Calculated properties

Ba₂Ca₂As₂O [I4/mmm]; DFT (r2SCAN); unit cell dimension a 4.719 Å; lattice parameter c 16.99 Å; mass density 4.570 g cm⁻³; average nearest-neighbor distance 2.737 Å
LiLa₂AuO₂Se₂ [P4̄m2]; DFT (r2SCAN); unit cell dimension a 4.124 Å; lattice parameter c 9.112 Å; mass density 7.198 g cm⁻³; average nearest-neighbor distance 2.525 Å
Ni₂Ag₂Cu₃Al₃ [Cm], at 9 GPa; DFT (r2SCAN); unit cell dimension a 12.27 Å; b-axis lattice constant 3.827 Å; lattice parameter c 5.937 Å; mass density 7.719 g cm⁻³; average nearest-neighbor distance 2.386 Å; shortest Cu–neighbor distance in the first coordination shell 2.294 Å
MgTi2O4 [Cmcm]; DFT (r2SCAN); unit cell dimension a 2.879 Å; b-axis lattice constant 9.579 Å; lattice parameter c 9.919 Å; mass density 4.469 g cm⁻³; average nearest-neighbor distance 2.028 Å [expt.: MgTi2O4 (spinel, Fd-3m): density 4.05 g/cm³ (pycnometry)]
H₂MnAsO₅ [C2/c]; DFT (PBEsol) (remark: not the ground state); unit cell dimension a 6.897 Å; b-axis lattice constant 7.953 Å; lattice parameter c 7.458 Å
Ti₃HfCN₃ [P4/mmm]; DFT (r2SCAN); unit cell dimension a 4.333 Å; lattice parameter c 4.379 Å; mass density 7.596 g cm⁻³; average nearest-neighbor distance 2.167 Å; shortest Hf–neighbor distance in the first coordination shell 2.167 Å; d_max from Hf to its first coordination shell 2.189 Å
CsKAuP [P2₁/m], at 2 GPa; DFT (r2SCAN); unit cell dimension a 6.115 Å; b-axis lattice constant 6.128 Å; lattice parameter c 6.591 Å; mass density 5.652 g cm⁻³; average nearest-neighbor distance 2.897 Å
Rh2O3(II)-type Al₂O₃, Te incorporated on the Al sublattice (Te_Al), 6.25% Te doping; hybrid DFT (HSE06); unit cell dimension a 7.073 Å; b-axis lattice constant 4.887 Å; lattice parameter c 5.010 Å; average distance from the dopant site to its 6 nearest neighbors 2.230 Å; per-atom volume change ΔV/V0 4.647 %
Ga₇PAs₅Sb [P1], Pb incorporated on the Ga sublattice (Pb_Ga) (site 3 of 7), sublattice concentration 1/14; DFT (r2SCAN); unit cell dimension a 4.089 Å; b-axis lattice constant 7.062 Å; lattice parameter c 12.20 Å; average distance from the dopant site to its 4 nearest neighbors 2.730 Å; per-atom volume change ΔV/V0 3.515 %
Na₂SnF₆ [P3̄1m]; hybrid DFT (HSE06); unit cell dimension a 5.489 Å; lattice parameter c 4.777 Å
ordered AlP₀.₅As₀.₂₅Sb₀.₂₅ [I4̄]; DFT (r2SCAN); unit cell dimension a 5.702 Å; lattice parameter c 11.35 Å
beta-Al2TiO5 [Cmcm], Se substituting for Al, 1 in 12; DFT (r2SCAN); unit cell dimension a 3.641 Å; b-axis lattice constant 9.402 Å; lattice parameter c 9.694 Å; average distance from the dopant site to its 6 nearest neighbors 2.053 Å; per-atom volume change ΔV/V0 2.196 %